First-principles data

ReW2B2C2 in P6_3mc | r2SCAN | unit cell volume (14 atoms): 137.9 Å³